DFT results

tetragonal BaHfS3 (P4/mbm, tetragonal) by r2SCAN meta-GGA → minimum Hf–S interatomic distance 2.51 Å, minimum Ba–S interatomic distance 3.23 Å
CoFeO(BO3) warwickite (Pnma) by r2SCAN+U → minimum B–O interatomic distance 1.34 Å, minimum Fe–O interatomic distance 2.00 Å, minimum Co–O interatomic distance 2.02 Å
hexagonal perovskite Ba3MgSb2O9 by r2SCAN meta-GGA → minimum Sb–O interatomic distance 1.93 Å, minimum Mg–O interatomic distance 2.10 Å, minimum Ba–O interatomic distance 2.93 Å
monoclinic RbAgBeBr4 (P21/m, monoclinic) by r2SCAN+rVV10 → minimum Be–Br interatomic distance 2.17 Å, minimum Ag–Br interatomic distance 2.66 Å, minimum Rb–Br interatomic distance 3.38 Å
monoclinic FeAl2Cl8 (C2/m, monoclinic) by r2SCAN+U+rVV10 → minimum Al–Cl interatomic distance 2.09 Å, minimum Fe–Cl interatomic distance 2.49 Å
CrFeGe2 (P21) by r2SCAN meta-GGA → minimum Fe–Ge interatomic distance 2.38 Å, minimum Cr–Ge interatomic distance 2.45 Å
triclinic C16H19BrO3S (P-1, triclinic) by r2SCAN+rVV10 → minimum C–H interatomic distance 1.08 Å, minimum C–O interatomic distance 1.36 Å, shortest C–C bond length 1.37 Å, minimum O–S interatomic distance 1.45 Å, minimum C–Br interatomic distance 1.91 Å
monoclinic Tl3La2YSe6 (C2/m, monoclinic) by r2SCAN+rVV10 → minimum Y–Se interatomic distance 2.88 Å, minimum La–Se interatomic distance 3.00 Å, minimum Tl–Se interatomic distance 3.29 Å
orthorhombic Li4ZnN3H3 (Imm2, orthorhombic) by r2SCAN meta-GGA → minimum N–H interatomic distance 1.02 Å, minimum Li–N interatomic distance 1.96 Å, minimum Zn–N interatomic distance 2.02 Å
rhombohedral CuPd4Se8 (R-3m, rhombohedral) by r2SCAN meta-GGA → minimum Pd–Se interatomic distance 2.50 Å, minimum Cu–Se interatomic distance 2.59 Å
monoclinic La6Ni2Ir (P21/c, monoclinic) by r2SCAN meta-GGA → minimum La–Ir interatomic distance 2.78 Å, minimum La–Ni interatomic distance 2.78 Å
monoclinic Y6CoSe5 (C2/m, monoclinic) by r2SCAN meta-GGA → minimum Y–Co interatomic distance 2.63 Å, minimum Y–Se interatomic distance 2.90 Å